Simulation summary

- Y2ZnO2 (yttrium zinc oxide) [I4/mmm]: anisotropic Eliashberg theory in r2SCAN anisotropic Eliashberg Tc with the r2SCAN functional (incl. SOC correction, if any) 0.0 K